| crystal | symmetry | system | theory | result | observed |
|---|---|---|---|---|---|
| Be₂ThB₂O₇ | Pmn2₁ | - | r²SCAN, of the electrons alone, at long wavelengths | refractive index 1.957; birefringence 0.052 | - |
| GdOs₂Si₂ | I4/mmm | - | GGA-PBEsol | density of states within about 0.2 eV of the Fermi level 0.609 states/eV per atom; spin polarisation near the Fermi level -11.92 %; largest spin moment on one atom 6.801 μB | - |
| tetragonal LaOF | P4/nmm | - | HSE | computed least direct gap 6.65 eV; density 5.99 g/cm³ | LaOF (CaF2 type, Fm-3m): density 6 g/cm³ (X-ray density from lattice constants, X-ray diffraction) |
| Cs2ScIO6 | Fm-3m | - | r²SCAN+rVV10 | formation energy -1.66 eV/atom | - |
| SbOF₃ | P4₂/mnm | - | r²SCAN+D4 | magnetic moment 0.00 μB/atom | - |
| CuPt-type In₀.₅Ga₀.₅P | - | - | r²SCAN | hole mass (harmonic mean over directions) 0.203 m_e | - |
| BiClF₂ | R3m | - | vdW-DF-cx | volume 18.2 Å³/atom | - |
| Sb₂SeS₂ | R3m | - | r²SCAN+rVV10 | density 5.09 g/cm³; energy above competing phases 50 meV/atom; cohesive energy 3.15 eV/atom | - |
| Sc₂Co₂Pb | P4/mbm | - | r²SCAN | largest atomic moment 1.45 μB; magnetisation 0.24 T; size of the spin polarisation at Fermi level 5 %; lead of parallel spins over the best other order 3 meV per magnetic atom | - |
| KYCd₂Te₄ | P-3m1 | - | r²SCAN+rVV10 | density 5.12 g/cm³; energy above competing phases 35 meV/atom; cohesive energy 3.30 eV/atom | - |
| half-Heusler YNiSb | - | +3% [001] uniaxial strain, lateral dimensions fixed | HSEsol | computed band gap 0.38 eV | - |
| HgUO₄ | Cmmm | - | r²SCAN+rVV10 | bulk modulus 86 GPa | - |
| Th₂Tl | I4/mcm | - | anisotropic Eliashberg theory in r²SCAN | superconducting temperature by anisotropic Eliashberg theory in r2SCAN 0.4 K | - |
| matlockite lead chloride fluoride | - | - | r²SCAN+rVV10 | lowest optical vibration at Γ 48 cm⁻¹; highest vibration at Γ, with the longitudinal shift 359 cm⁻¹; least principal static permittivity 22.79 | - |
| Lu₂AlGaB₈ | Amm2 | (0 1 0) face, film thickness 13.8 Å | r²SCAN | work function 4.24 eV | - |
| ZnCdSeTe | Pmm2 | uniaxial [010] strain of +1% | PBE+D4 | hole mass (harmonic mean over directions) 0.159 m_e; energy relative to the unstrained cell 0.431 meV/atom; uniaxial stress, positive in tension 0.513 GPa | - |
| NaSbTe2 | R-3m | - | derived from perturbation theory for the dielectric response (r²SCAN) | largest principal refractive index 4.16; mean Born charge of Sb 5.40 e | - |
| wulfenite (PbMoO4) | I41/a | - | r²SCAN | mean energy of the longitudinal polar phonons 37 meV | - |
| TaVC | P3m1 | - | GGA-PBEsol | lowest optical phonon at the zone centre (negative if imaginary) 184.1 cm⁻¹; resistivity from phonons at 300 K (in the basal plane) 26.66 μΩ cm; resistivity from phonons at 300 K (along c) 22.88 μΩ cm; electron-phonon coupling constant λ 0.157; electrons' mean free path at 300 K 11.76 nm | - |
| Nb₂CN | Imm2 | - | r²SCAN | density of states within about 0.4 eV of the Fermi level 0.477 states/eV per atom | - |
| TlCoMn₃O₈ | R-3m | - | r²SCAN+rVV10 | largest atomic moment 2.51 μB | - |
| IrRhPt2 | P3m1 | - | GGA-PBEsol | bulk modulus 308 GPa | - |
| Na2Be3Al2F14 | P-1 | - | r²SCAN | electronic permittivity 1.69 | - |
| BeFeF₅ | C2/c | - | r²SCAN+U | largest altermagnetic splitting 0.12 eV; mean altermagnetic splitting 0.027 eV; lead of the best altermagnetic order over the best other 0.1 meV per magnetic atom | - |